Task: estimate the r2SCAN+rVV10 result for trigonal Hg5Cd41Te (mercury cadmium telluride) (P3, no. 143).
Answer: fraction of the Wulff shape covered by the predominant {hkl} family 56 %, crystal elongation from the Wulff construction 1 and Wulff shape sphericity Ψ 0.77